DFT results

Task: estimate the LDA result for Cs3RbOI2 (space group Immm).
Answer: cell volume 564.4 Å³, number of atoms in the cell 14 and volume per atom 40.31 Å³

Q: What does SevenNet-l3i5 (machine-learned potential) give for rhombohedral Ag6TeSe6 (space group R-3m, No. 166)?
A: The unit cell volume (hexagonal axes) is 986.7 Å³, the number of atoms in the cell is 39 and the volume per atom is 25.30 Å³.

Q: What does r²SCAN give for K8NaLi3As4 (space group Imm2)?
A: The unit cell volume is 959.9 Å³, the number of formula units Z is 2 and the volume per atom is 30.00 Å³.

Task: estimate the r²SCAN result for tetragonal silica (space group I-42d, No. 122).
Answer: unit-cell volume (Z = 4) 179.0 Å³

Task: estimate the r²SCAN result for rhombohedral TiMoC2 (space group R-3m, No. 166).
Answer: unit-cell volume (hexagonal axes) 122.0 Å³ and number of formula units Z 3

Task: estimate the rSCAN result for orthorhombic CaMgLa2O5 (space group Immm, No. 71).
Answer: unit cell volume 263.9 Å³, number of atoms in the cell 18 and volume per atom 14.66 Å³

Q: What does PBEsol give for monoclinic Mg2HgIn2Pb (space group Pm, No. 6)?
A: The cell volume V (12 atoms) is 288.1 Å³ and the volume per atom is 24.00 Å³.

Q: What does PET-OMat-S (machine-learned potential) give for trigonal W2Ta (space group P-3m1, No. 164)?
A: The cell volume is 50.24 Å³, the number of formula units Z is 1 and the volume per atom is 16.75 Å³.

Task: estimate the r²SCAN result for hexagonal Ir11Ni (space group P-6m2, No. 187).
Answer: unit-cell volume 168.1 Å³ and number of atoms in the cell 12

Q: What does vdW-DF-cx give for trigonal NbVC (space group P3m1, No. 156)?
A: The conventional cell volume is 37.21 Å³, the number of atoms in the cell is 3 and the volume per atom is 12.40 Å³.

Task: estimate the PET-MAD-S 1.6 (machine-learned potential) result for orthorhombic Ta3Mo2C5 (space group Immm, No. 71).
Answer: unit cell volume (20 atoms) 216.1 Å³

Task: estimate the rVV10 result for monoclinic W2Nb2S4Te3Se (space group Pm, No. 6).
Answer: cell volume (12 atoms) 271.4 Å³